Calculations on zincblende magnesium selenide (+2.4% shear, axes [001] and [110]) with SCAN0 yield a computed band gap Eg of 4.6 eV. In the lab, unstrained MgSe (zinc blende, F-43m) shows a band gap of 4.05 eV (300 K).